[SevenNet-0 (machine-learned potential)] tetragonal AuCd2GaTe4 (space group I-42m, no. 121): unit cell volume = 541.1 Å³, number of atoms in the cell = 16